Calculated properties

With r2SCAN+rVV10, we obtain for C18H20Cl6N2Si2 (space group No. 2) an electron effective mass at 18° from the normal to the bc plane of 2.4 m₀, an electron effective mass at 8° from [01−1] of 3.4 m₀ and an electron effective mass at 4° from [111] of 8.4 m₀.